Computed values

## BaCuSn (space group Imm2)
DFT-r2SCAN results
unit-cell volume (Z = 4): 335.3 Å³
volume per atom: 27.94 Å³

## Ca-Mg-Bi compound CaMgBi (space group I4/mmm)
r2SCAN+rVV10 results
unit-cell volume: 334.2 Å³
number of atoms in the cell: 12

## hafnium indium nitride Hf₃InN (space group Cmcm)
DFT-r2SCAN results
unit-cell volume (20 atoms): 353.8 Å³

## BaMgH4 (space group Cmcm)
r2SCAN+rVV10 results
unit-cell volume (Z = 4): 319.0 Å³

## lithium tungsten oxide LiW₂O₆ (space group Immm)
DFT-r2SCAN results
unit-cell volume (Z = 4): 411.8 Å³
volume per atom: 11.44 Å³

## Mn-Ni-Ga-Al compound Mn₃Ni₉Ga₃Al (space group Pm3̄m)
DFT-r2SCAN results
unit-cell volume (Z = 1): 188.5 Å³
volume per atom: 11.78 Å³

## lithium tin selenide LiSnSe₂ (space group R3̄m)
r2SCAN+rVV10 results
unit-cell volume (hexagonal axes, 12 atoms): 262.1 Å³
volume per atom: 21.84 Å³

## cadmium manganese selenide CdMnSe₂ (space group Pmm2)
r2SCAN+rVV10 results
remark: not the ground state
unit-cell volume: 321.7 Å³
number of atoms in the cell: 12

## Ag-Au-Sn compound Ag₃Au₃Sn₂ (space group C2/m)
DFT-r2SCAN results
unit-cell volume: 308.2 Å³
number of formula units Z: 2
volume per atom: 19.26 Å³

## BiIn₄P₂Sb (space group Pm)
DFT-PBEsol results
unit-cell volume (8 atoms): 243.8 Å³
volume per atom: 30.47 Å³

## Zr5Si3O (space group P63/mcm)
DFT-r2SCAN results
unit-cell volume (18 atoms): 302.4 Å³

## ORb₂Se₂Zn₂ (space group C2/m)
DFT-PBEsol results
unit-cell volume (Z = 2): 328.1 Å³

## yttrium tantalum oxide YTaO₄ (space group C2/m)
DFT-PBEsol results
unit-cell volume: 362.7 Å³
number of atoms in the cell: 24

## yttrium scandium indium nitride YScIn₂N₄ (space group R3m)
DFT-PBEsol results
unit-cell volume (hexagonal axes, 24 atoms): 303.5 Å³
volume per atom: 12.65 Å³

## hafnium chloride HfCl₄ (space group C2/c)
optB88-vdW results
unit-cell volume: 525.3 Å³
number of formula units Z: 4

## Sc2Te3 (space group C2/c)
DFT-r2SCAN results
unit-cell volume (20 atoms): 606.4 Å³

## chalcopyrite AlCuSe₂ (space group I4̄2d)
DFT-HSE06 results
unit-cell volume (16 atoms): 350.9 Å³

## Fe₃H₆NaO₁₄S₂ (space group R3̄m)
r2SCAN+rVV10 results
unit-cell volume (hexagonal axes, 78 atoms): 749.6 Å³
volume per atom: 9.610 Å³

## CGe₂Si₅ (space group Pmm2)
DFT-PBEsol results
unit-cell volume: 143.1 Å³
number of formula units Z: 1
volume per atom: 17.88 Å³

## S₂Se₂Sn₅Te (space group R3m)
DFT (LDA) results
unit-cell volume (hexagonal axes): 765.6 Å³
number of formula units Z: 3

## Ge₂S₃Te (space group Pmn2₁)
r2SCAN+rVV10 results
unit-cell volume: 283.2 Å³
number of atoms in the cell: 12

## N₅P₃Pt₄ (space group R3)
DFT-r2SCAN results
unit-cell volume (hexagonal axes, 36 atoms): 421.9 Å³

## Ca6SO2I6 (space group P-31m)
SevenNet-l3i5+D3(BJ) (machine-learned potential) results
unit-cell volume: 418.8 Å³
number of atoms in the cell: 15

## β-MnNi
DFT-PBEsol results
unit-cell volume: 23.76 Å³
number of atoms in the cell: 2
volume per atom: 11.88 Å³

## Co-Pt-Ni compound Co₂Pt₃Ni₂ (space group I4mm)
SevenNet-0 (machine-learned potential) results
unit-cell volume: 181.9 Å³
number of atoms in the cell: 14
volume per atom: 13.00 Å³

## strontium nickel germanide SrNiGe₃ (space group I4mm)
DFT-r2SCAN results
unit-cell volume: 189.9 Å³
number of formula units Z: 2

## cesium rubidium vanadium nitride CsRbV₂N₄ (space group F4̄3m)
vdW-DF3-opt2 results
unit-cell volume: 569.2 Å³
number of formula units Z: 4
volume per atom: 17.79 Å³

## AsCuSe (space group Pnma)
BEEF-vdW results
unit-cell volume: 274.4 Å³
number of atoms in the cell: 12

## NaAs (space group P212121)
r2SCAN+rVV10 results
unit-cell volume (Z = 8): 378.2 Å³

## lead cadmium telluride PbCd₃Te₄ (space group Cm)
r2SCAN+rVV10 results
unit-cell volume: 557.0 Å³
number of formula units Z: 2

## Mg-Zr-Os-Cu compound MgZr₂OsCu₂ (space group P3̄m1)
DFT-r2SCAN results
unit-cell volume (Z = 1): 99.84 Å³

## copper cobalt iron sulfide CuCo₄FeS₆ (space group C222)
DFT-r2SCAN results
unit-cell volume: 428.4 Å³
number of formula units Z: 2
volume per atom: 17.85 Å³